AgLuS₂ in I4₁md, #109 (pressurized to 6 GPa) was studied in DFT (r2SCAN), where its electron effective mass equals 0.58 m_0.